First-principles data

compound & symmetry & method & remark & result \\
\hline
ScB4N5 & R3m & MACE-MPA-0 (machine-learned potential) & - & volume of the conventional unit cell (hexagonal axes, 30 atoms) 222.5 Å³ \\
AlLiH$_2$ & #63 & DFT (PBEsol) & - & unit-cell volume (Z = 4) 203.8 Å³; volume per atom 12.74 Å³ \\
Au$_5$K & #191 & DFT (r2SCAN) & - & volume of the unit cell (Z = 1) 128.3 Å³; volume per atom 21.39 Å³ \\
PbSiGe2 & P-4m2 & SevenNet-0 (machine-learned potential) & doubtful: it relaxed to a cell whose proportions differ from the given one's by over 8% & cell volume V (16 atoms) 441.5 Å³ \\
Al$_7$Cu$_5$Y & #44 & DFT (r2SCAN) & - & unit-cell volume (26 atoms) 379.9 Å³; volume per atom 14.61 Å³ \\
SnSi5C6 & P3m1 & DFT (PBEsol) & - & conventional cell volume (Z = 1) 134.7 Å³ \\
Hf4AuMgAl6 & C2/m & DFT (PBEsol) & - & cell volume V 416.7 Å³; number of formula units Z 2; volume per atom 17.36 Å³ \\
WMo & Cmmm & DFT (r2SCAN) & - & unit-cell volume 63.08 Å³; number of atoms in the cell 4; volume per atom 15.77 Å³ \\
ClF & #107 & r2SCAN+rVV10 & - & unit cell volume 92.24 Å³; number of formula units Z 2; volume per atom 23.06 Å³ \\
Zn$_2$NaRbAs$_2$ & #164 & DFT (LDA) & - & cell volume 139.2 Å³; number of formula units Z 1 \\
RbMnBi & P4/nmm & DFT (PBEsol) & not the ground state & cell volume 196.1 Å³; number of atoms in the cell 6 \\
PdNa & #194 & DFT (r2SCAN) & - & unit-cell volume 231.7 Å³; number of atoms in the cell 12 \\
barringerite (Fe$_2$P) & - & DFT (PBEsol) & - & conventional cell volume (Z = 3) 96.34 Å³; volume per atom 10.71 Å³ \\
AuSrSi$_3$ & #107 & DFT (r2SCAN) & - & cell volume (10 atoms) 194.1 Å³; volume per atom 19.41 Å³ \\
NbGaTe & #129 & r2SCAN+rVV10 & - & unit cell volume (Z = 2) 116.9 Å³ \\
Sr4BiBr5 & C2/m & BLYP & - & cell volume V 869.5 Å³; number of atoms in the cell 20 \\
Cd$_5$MgTe$_6$ & #21 & hybrid DFT (HSE06) & - & cell volume 841.6 Å³; number of formula units Z 2 \\
Fe$_3$CrAs$_3$ & #12 & r2SCAN+rVV10 & - & unit cell volume (Z = 4) 413.0 Å³ \\
Ba3Pd4Tl4 & Immm & DFT (r2SCAN) & - & volume of the unit cell 586.5 Å³; number of formula units Z 2 \\
Pd2GeSi & Pmc21 & OFR2 & - & volume of the unit cell 122.3 Å³; number of atoms in the cell 8; volume per atom 15.29 Å³ \\
Hf$_2$Ca$_3$Se$_7$ & #139 & DFT (r2SCAN) & - & unit cell volume 657.7 Å³; number of atoms in the cell 24 \\
Pu$_3$ZnBa$_4$O$_{12}$ & #2 & DFT (r2SCAN) & - & conventional cell volume 318.2 Å³; number of atoms in the cell 20 \\
Zn$_3$Ni$_2$Ta$_2$ & #12 & MACE-MPA-0 (machine-learned potential) & - & volume of the unit cell (Z = 2) 200.1 Å³ \\
ZnMn$_2$As$_2$ & #164 & optB86b-vdW & - & unit cell volume 87.45 Å³; number of atoms in the cell 5 \\